Q: What does r2SCAN+rVV10 give for monoclinic Np2MgRb2S6 [C2/m, no. 12]?
A: The m*_DOS (electrons) is 9.2 m₀, the N_C (300 K) is 7e+20 cm^-3, the energy difference from the first conduction band to the next with the same spin is 0.04 eV, the hole effective mass m_p* is 24 m₀, the hole DOS effective mass is 16 m₀ and the valence band effective density of states N_v at 300 K is 1.6e+21 cm^-3.

Task: estimate the r2SCAN+rVV10 shifted to the HSE06 gap result for monoclinic C11H12O3 [P2_1, no. 4].
Answer: RI at 589 nm (21° from the c axis) 1.61, b-axis refractive index at 589 nm 1.65 and real part of the refractive index at 589 nm with the electric field 18° off the a axis 1.69

Task: estimate the r2SCAN+U result for Fe14O15 [P-1].
Answer: bulk modulus K 170 GPa

Q: What does DFT (r2SCAN) give for CoNi5Ga6 [Immm]?
A: The ρλ product along the least favorable axis is 14.8 ×10⁻¹⁶ Ω m².

Task: estimate the DFT (r2SCAN) result for orthorhombic PaNiSrS3 [Cmcm, no. 63].
Answer: energy above the hull (EAH) 30 meV atom⁻¹, cohesive energy 5.39 eV atom⁻¹, mass per unit volume 6.15 g/cm^3 and energy of formation including the spin-orbit interaction -1.773 eV atom⁻¹

Q: What does DFT (PBEsol) give for Au_{Cu} in tetragonal Al3Cu2Ni [P4/mmm, no. 123] (1 in every 8 substituted)?
A: The substitutional energy is -0.08 eV.

Task: estimate the DFT (r2SCAN) result for the (310) facet of tetragonal Sc5BS4 [I4/m, no. 87].
Answer: specific surface energy 0.85 J/m^2

Q: What does DFT (r2SCAN) give for hexagonal NiMg2Ca2As3 [P6_3/mmc, no. 194]?
A: The shortest Ni–As distance is 2.43 Å, the shortest Mg–As distance is 2.58 Å and the shortest Ca–As distance is 3.04 Å.

Task: estimate the hybrid DFT (HSE06) result for monoclinic La6Sb3Se2S [C2/m, no. 12].
Answer: cell volume per atom 31.2 Å³/atom

Task: estimate the DFT (r2SCAN) result for rhombohedral BiNa2LiCl6 [R3, no. 146].
Answer: minimum optical phonon frequency ω_min at the Γ point (imaginary modes negative) 74.07 cm-1, orientationally averaged electronic relative permittivity ε_r,∞ 3.089, zero-frequency electronic refractive index (directional average) 1.758 and refractive index difference n_e − n_o 0.001

Task: estimate the DFT (r2SCAN) result for orthorhombic AgYSi [Pnma, no. 62].
Answer: g(E_F) 0.12 per eV per atom

Q: What does r2SCAN+U give for Rb3SrCe2O6 [C2/m]?
A: The magnetization is 0.052 T and the spin polarization of the density of states at the Fermi level is 100 %.